Calculated properties

K2AgBi [Cmcm]; r²SCAN+rVV10; net magnetic moment: 0.00 μB/formula unit
Hg2HfCl6 [C2/m]; HSE06+D3; net magnetic moment: 0.00 μB/formula unit
SiSe2 [Ibam]; HSE06+D3; net magnetic moment: 0.00 μB/formula unit
Al5As3Se3 [Pmm2]; DFT (r2SCAN); net magnetic moment: 0.00 μB/formula unit
spinel iron chromium sulfide [Fd-3m]; vdW-DF-cx; net magnetic moment: 2.00 μB/formula unit
Lu6Mn23 [Fm-3m]; DFT (r2SCAN); net magnetic moment: 34.61 μB/formula unit
K3AgCo2Br8 [P-3m1]; r²SCAN+U+rVV10; net magnetic moment: 0.00 μB/formula unit
Sc2GeO2 [I4/mmm]; r²SCAN+rVV10; net magnetic moment: 0.00 μB/formula unit